* Ga2Si2O7 (C2/m), on the lattice of Al2Si2O7: HSE06+BSE n at 589 nm including e–h interaction 1.860
* 3R-AgGaO2, +4.5% shear strain between [11-20] and [0001]: HSE06+BSE n at 589 nm including e–h interaction 2.521
* Rb2CaCl2I2 (I4/mmm), -1% biaxial strain in the (001) plane: HSE06+BSE n at 589 nm including e–h interaction 1.929